First-principles data

| Crystal | Symmetry | Functional | Result |
|---|---|---|---|
| tetragonal Pt2ThB2C | I4/mmm | r²SCAN | elastic constant (C11) 338 GPa; elastic constant (C12) 210 GPa; elastic constant (C13) 145 GPa; elastic constant (C33) 396 GPa; elastic constant (C44) 86.6 GPa; elastic constant (C66) 170 GPa |
| tetragonal AlPdTa | I4mm | SOGGA | resistivity times mean free path, ρλ (in the basal plane) 14.37 10⁻¹⁶ Ω m²; resistivity times mean free path, ρλ (along c) 25.54 10⁻¹⁶ Ω m² |